Computed values

V6BC3 (Amm2)
functional: r2SCAN
density of states within about 0.2 eV of the Fermi level: 0.483 states/eV per atom

NaMgBi (P4/nmm)
functional: r2SCAN+rVV10
magnetic moment: 0.00 μB/atom

molybdenum iridium boride (Mo2IrB2) (Pnnm), spin-unpolarized
functional: r2SCAN
shear modulus: 154 GPa
Young's modulus: 400 GPa

lutetium silver oxide (LuAgO2) (P6_3/mmc)
functional: HSE06
magnetic moment: 0.00 μB/atom

molybdenum iridium silicide (Mo6IrSi) (Pm-3), compare: mixture
functional: RPBE
band gap in RPBE: 0.00 eV

TiMoCu2 intermetallic (P-6m2)
functional: WC
remark: doubtful
mean Fermi velocity: 2.947 10⁵ m/s

AlGa4Sb3As2 (Imm2)
functional: r2SCAN
formation energy: -0.31 eV/atom

Mg2Si (Fm-3m), +0.8% uniaxial strain along [111]
functional: PBEsol
bulk modulus: 55 GPa
experiment: unstrained Mg2Si (Fm-3m): bulk modulus = 55 GPa (Voigt average from measured stiffnesses)